DFT results

rSCAN gives VAu (space group P4/mmm) a theoretical band gap of 0.0 eV. r2SCAN+rVV10 gives orthorhombic La7PS5 (space group Cmcm, no. 63) an electrons per atom (filled shells, La 5d) of 2.1, an electrons per atom (filled shells, La 4f) of 0.2, a band centre from the Fermi level (filled shells, La 4f) of -2.36 eV, an electrons per atom (filled shells, P 3p) of 3.7, a band centre from the Fermi level (filled shells, P 3p) of -2.84 eV and an electrons per atom (filled shells, S 3p) of 4.5. r²SCAN predicts that tetragonal Ca4Au3As (space group I4/mmm, no. 139) has a states at the Fermi level per eV per atom of its element (Ca 3d) of 0.44, a states at the Fermi level per eV per atom of its element (Au 5d) of 0.038, a states at the Fermi level per eV per atom of its element (As 4s) of 0.021 and a states at the Fermi level per eV per atom of its element (As 4p) of 0.19. r2SCAN+rVV10 gives monoclinic La6SbP2S3 (space group C2/m, no. 12) a formation energy of -2.1 eV/atom. r2SCAN+U gives monoclinic ZnNiAs2O7 (space group P21/c, no. 14) a bulk modulus of 115 GPa. OFR2 gives trigonal Nb2W2MoC5 (space group P3m1, no. 156) a formation energy of -0.3 eV/atom. r²SCAN gives a (0 0 1)-oriented surface of tetragonal LuO(NO3) (space group I-4, no. 82) a surface ionization energy of 7.0 eV. PET-MAD-S 1.6 (machine-learned potential) gives tetragonal CuO (cupric oxide) (space group P42/mmc, no. 131) (under uniaxial strain of +2.4% in the [001] direction) an energy relative to the unstrained cell of 5.093 meV/atom and a uniaxial stress, positive in tension of 6.467 GPa.